Calculations on 211 MAX phase V₂AlC with PET-OMAD-S (machine-learned potential) yield a cell volume of 93.36 Å³ and a number of formula units Z of 2.

With r2SCAN+D3(BJ), we obtain for Rb₂ZnO₂ in #72 a cell volume of 368.8 Å³, a number of atoms in the cell of 20 and a volume per atom of 18.44 Å³.

Calculations on La₃SnSb₂ in #71 with AM05 yield a cell volume (12 atoms) of 404.6 Å³.

Calculations on Hg₂O₂·H₂O in #4 with r2SCAN+D4 yield a cell volume (Z = 2) of 189.1 Å³.

Calculations on CsCd₄Sb₂I₃ in #115 with r2SCAN+rVV10 yield a cell volume of 390.3 Å³, a number of atoms in the cell of 10 and a volume per atom of 39.03 Å³.

With DFT-PBEsol, we obtain for Nd₂W₂O₉ in #2 a cell volume (26 atoms) of 332.9 Å³.

Calculations on Cu₃IrGa₈ in #221 with r2SCAN+SOC yield a cell volume (12 atoms) of 193.7 Å³.

With MACE-MPA-0 (machine-learned potential), we obtain for Pb₄SiGe₃ in #160 a cell volume (hexagonal axes) of 757.8 Å³ and a number of formula units Z of 3.

With DFT-HSE06, we obtain for Y3PdZn2 in P4/mmm a cell volume of 135.3 Å³ and a number of formula units Z of 1.

With DFT-PBE, we obtain for polar orthorhombic ZrO₂ a cell volume (12 atoms) of 139.2 Å³ and a volume per atom of 11.60 Å³.

With DFT-r2SCAN, we obtain for MnFeCo₆Ni₆ in #174 a cell volume of 151.6 Å³, a number of formula units Z of 1 and a volume per atom of 10.83 Å³.

With r2SCAN+rVV10, we obtain for ordered In₀.₇₅Ga₀.₂₅Se₀.₇₅S₀.₂₅ in #156 a cell volume of 219.3 Å³ and a number of atoms in the cell of 8.

With DFT-r2SCAN, we obtain for LiZn₂AlS₄ in #7 a cell volume of 313.6 Å³ and a number of formula units Z of 2.

Calculations on La2GeCl2 in P-3m1 with DFT-r2SCAN yield a cell volume of 152.6 Å³, a number of formula units Z of 1 and a volume per atom of 30.51 Å³.

With DFT-PBE, we obtain for CoB₂ in #191 a cell volume of 22.02 Å³ and a number of formula units Z of 1.

Calculations on Hf₂NbCN₂ in #156 with DFT-PBE yield a cell volume (6 atoms) of 69.30 Å³.

With bond-order (force field), we obtain for CdZnTe2 in R3m a cell volume (hexagonal axes) of 368.1 Å³ and a number of formula units Z of 3.

With DFT-HSE06, we obtain for CeZnMoO₆ in #18 a cell volume (Z = 2) of 232.4 Å³.

With SevenNet-l3i5 (machine-learned potential), we obtain for Y4CSn2 in I4/mmm a cell volume of 369.1 Å³ and a number of atoms in the cell of 14.

With r2SCANh, we obtain for LiSiSe₂ in #2 a cell volume (24 atoms) of 543.8 Å³.

Calculations on Y₂NbRuSi₂ in #115 with DFT-r2SCAN yield a cell volume (Z = 1) of 118.3 Å³.

Calculations on MoSi2-type Zr₂Pd with EAM (force field) yield a cell volume (6 atoms) of 126.0 Å³ and a volume per atom of 21.00 Å³.

With BEEF-vdW, we obtain for CuTlS2 in P-4m2 a cell volume of 94.72 Å³ and a number of atoms in the cell of 4.

Calculations on ScPaF₈ in #124 with DFT-r2SCAN yield a cell volume (20 atoms) of 241.0 Å³ and a volume per atom of 12.05 Å³.

With SevenNet-0 (machine-learned potential), we obtain for RbLiRhF6 in P312 a cell volume of 151.6 Å³ and a number of formula units Z of 1.

With r2SCAN+rVV10, we obtain for Tl2Cd3Te4 in P-3m1 a cell volume of 610.4 Å³ and a number of formula units Z of 2.

With DFT-r2SCAN, we obtain for Co₂Ge₃S₈ in #82 a cell volume of 552.5 Å³, a number of formula units Z of 2 and a volume per atom of 21.25 Å³.

Calculations on PrCoSi in #129 with DFT-PBEsol yield a cell volume of 104.7 Å³ and a number of formula units Z of 2.

Calculations on TlRuV₂O₈ in #12 with DFT-r2SCAN yield a cell volume (Z = 2) of 384.2 Å³.

Calculations on RbMgF3 in P63/mmc with r2SCAN+rVV10 yield a cell volume (10 atoms) of 154.0 Å³.

Calculations on ScAgSe2 in P3m1 with MS-PBEl yield a cell volume (Z = 1) of 96.91 Å³.

Calculations on WMoO6 in P4/n with DFT-PBE yield a cell volume of 227.3 Å³ and a number of formula units Z of 2.